First-principles data

When tetragonal K2PtCl4F2 (space group #139) is calculated with r2SCAN, the m_e* is 0.94 mₑ.